Computed values

CaVTeO6 [P-31c] was studied in r²SCAN, where its average Ca vibrational frequency ω_av equals 191 cm^-1, its average V vibrational frequency ω_av equals 316 cm^-1, its average Te vibrational frequency ω_av equals 239 cm^-1 and its average O vibrational frequency ω_av equals 454 cm^-1.

Within r2SCAN+U+rVV10, CoMoTeO6 [P21212] is found to have an average Co vibrational frequency ω_av of 185 cm^-1, an average Mo vibrational frequency ω_av of 283 cm^-1, an average Te vibrational frequency ω_av of 184 cm^-1 and an average O vibrational frequency ω_av of 434 cm^-1.

Within r2SCAN+rVV10, BaMg5Sb4 [P-3m1] is found to have an average Ba vibrational frequency ω_av of 84 cm^-1, an average Mg vibrational frequency ω_av of 197 cm^-1 and an average Sb vibrational frequency ω_av of 101 cm^-1.

Within r²SCAN, Mo2C [Pbcn] is found to have an average Mo vibrational frequency ω_av of 193 cm^-1 and an average C vibrational frequency ω_av of 610 cm^-1.

Ru1 Si1 Tm1 [Pnma] was studied in r²SCAN, where its average Tm vibrational frequency ω_av equals 106 cm^-1, its average Ru vibrational frequency ω_av equals 157 cm^-1 and its average Si vibrational frequency ω_av equals 300 cm^-1.

Mo2FeB2 [P4/mbm] was studied in r²SCAN, where its average Mo vibrational frequency ω_av equals 222 cm^-1, its average Fe vibrational frequency ω_av equals 240 cm^-1 and its average B vibrational frequency ω_av equals 553 cm^-1.

Within r2SCAN+rVV10, Bi1 La3 S6 [R-3] is found to have an average La vibrational frequency ω_av of 109 cm^-1, an average Bi vibrational frequency ω_av of 83 cm^-1 and an average S vibrational frequency ω_av of 204 cm^-1.

Within r2SCAN+U, Co4 Cu3 La1 O12 [Im-3] is found to have an average La vibrational frequency ω_av of 169 cm^-1, an average Cu vibrational frequency ω_av of 284 cm^-1, an average Co vibrational frequency ω_av of 321 cm^-1 and an average O vibrational frequency ω_av of 498 cm^-1.